{"formula": "monoclinic LuScTa₂O₈", "sg": "#3", "xc": "DFT (PBEsol)", "conventional cell volume (Z = 1) [Å³]": 143.9}
{"formula": "monoclinic KCuF₆", "sg": "#12", "xc": "r2SCAN meta-GGA", "conventional cell volume (Z = 2) [Å³]": 226.2}
{"formula": "rhombohedral GaAl₃Sb₄", "sg": "#160", "xc": "PET-MAD-S 1.6+D3(BJ) (machine-learned potential)", "conventional cell volume (hexagonal axes, 24 atoms) [Å³]": 694.0}
{"formula": "tetragonal Sr₂HfRuO₆", "sg": "#127", "xc": "SevenNet-0 (machine-learned potential)", "conventional cell volume (20 atoms) [Å³]": 264.4}